DFT results

According to DFT (PBEsol), TaAlN in P4/nmm has a cell volume of 77.89 Å³ and a number of formula units Z of 2.
At the DFT (r2SCAN) level, SnGe7 in P63mc, No. 186 shows a cell volume of 389.0 Å³ and a number of formula units Z of 2.